DFT results

compound, space group, theory, result
BaCaSn2O6, P4/mmm, MACE-MPA-0 (machine-learned potential), volume of the conventional unit cell (10 atoms) 140.4 Å³
AgCuMgSiS4, I-4, DFT-HSE06, unit cell volume 324.6 Å³; number of atoms in the cell 16
ZnHgSSe, P2/m, DFT-PBEsol, unit-cell volume 156.8 Å³; number of atoms in the cell 8; volume per atom 19.59 Å³
Ca3NP, P6_3/mmc, DFT-r2SCAN, volume of the conventional unit cell 211.9 Å³; number of atoms in the cell 10; volume per atom 21.19 Å³
Li2NaPb, Fm-3m, DFT-PBEsol, unit cell volume (16 atoms) 336.3 Å³; volume per atom 21.02 Å³
Y6Rh2AlIn5Ge4, Amm2, DFT-r2SCAN, unit-cell volume 774.7 Å³; number of formula units Z 2
InGaSe2, P-6m2, MACE-MPA-0+D3(BJ) (machine-learned potential), unit-cell volume 216.3 Å³; number of formula units Z 2; volume per atom 27.04 Å³
delafossite AgInO2, R-3m, DFT-r2SCAN, unit-cell volume (hexagonal axes) 177.7 Å³; number of atoms in the cell 12
Hf6C5N, C2/m, DFT-PBEsol, unit cell volume (24 atoms) 290.4 Å³; volume per atom 12.10 Å³
Mg3PdAl3Sn2, P-62m, DFT-HSE06, unit cell volume (9 atoms) 179.8 Å³
Ba2Sb2As, Immm, r2SCAN+rVV10, unit-cell volume (10 atoms) 336.0 Å³
Mo7SF48, Im-3m, HSE06+D3, unit-cell volume 2025 Å³; number of formula units Z 2; volume per atom 18.08 Å³
Ag2MgPb, P6_3/mmc, MACE-MPA-0 (machine-learned potential), cell volume (8 atoms) 186.2 Å³; volume per atom 23.27 Å³
TaNb2C3, R32, revPBE, conventional cell volume (hexagonal axes) 211.1 Å³; number of formula units Z 3
Mg4TiSnO8, P-1, MACE-MPA-0 (machine-learned potential), unit cell volume (14 atoms) 176.4 Å³
Mn2HfSe6, C2/m, r2SCAN+rVV10, unit cell volume (Z = 2) 405.9 Å³